DFT results

* orthorhombic RhPt3 in Pmmm: r2SCAN+SOC κ (magnetic hardness) 2.59, upper limit of the energy product 32 kJ/m³, spin-only saturation magnetization μ₀M_s 0.40 T
* monoclinic CoNi3Pd4 in C2/m: r2SCAN+SOC κ (magnetic hardness) 0.68, upper limit of the energy product 93 kJ/m³, spin-only saturation magnetization μ₀M_s 0.68 T
* monoclinic NiRu2Pt8 in C2/m: r2SCAN+SOC κ (magnetic hardness) 2.02, upper limit of the energy product 13 kJ/m³, spin-only saturation magnetization μ₀M_s 0.26 T